First-principles data

crystal & symmetry & case & functional & remark & result \\
\hline
B₆O₇N₅H₁₁ & P2₁ & gap: HSE06, wavelength: 589, thickness: 500 & r2SCAN with independent particles and HSE06's gap & - & polarization-dependent absorption edge shift 0.15 eV; abs. coeff. (589 nm) 0.00 per μm; theoretical maximum solar cell efficiency for a film 500 nm thick 0.0 %; electronic contribution to the relative permittivity at the independent-particle level 2.52; Abbe's number 57.3 \\
Ra₂SrReO₆ & R3̄ & - & r2SCAN & - & size of the spin moment per rhenium atom with spin-orbit interaction included 0.41 μ_B; net spin moment μS from a spin-orbit calculation 0.92 μB per formula unit \\
a-Si₀.₈₆B₀.₁₄O₀.₂₉₁N₁.₀₉₃ & - & - & r2SCAN+rVV10 & a learned potential made the glass & density (d) 2.893 g/cm3; elastic modulus 215.523 GPa; average coordination number of the cations 3.876; average bond length 1.694 angstrom; energy of formation -1.364 eV per atom \\
half-Heusler TiPtSn & F-43m & - & r2SCAN & - & electronic dielectric constant 18.2; phonon contribution to the static permittivity 5.71; refractive index n 4.27; refractive index anisotropy (Δn) 0.000; reflectance in the transparent region below the gap 0.385; αel 12.0 Å³ per formula unit \\
MnSn₃(PO₄)₄ & Pm & - & r2SCAN+U & - & ΔE_hull 100 meV atom⁻¹; theoretical density 4.19 g/cm3; formation energy with SOC -2.188 eV per atom \\
WMoSe₃S & P6̄m2 & - & r2SCAN+rVV10 & - & ΔE_hull 11 meV atom⁻¹; cohesive energy of the solid 5.01 eV per atom; theoretical density 7.60 g/cm3; formation energy with SOC -0.736 eV per atom \\
NiRh₂B₂ & C2/c & - & r2SCAN & - & second-order elastic constant C44 109 GPa; second-order elastic constant C55 95.0 GPa; second-order elastic constant C66 83.4 GPa; second-order elastic constant C15 7.4 GPa; second-order elastic constant C25 18.3 GPa; second-order elastic constant C35 -3.4 GPa \\
Ge₂O₃ & P2₁/c & - & r2SCAN & - & directional harmonic mean hole mass ⟨1/mh*⟩⁻¹ 1.723 m_0 \\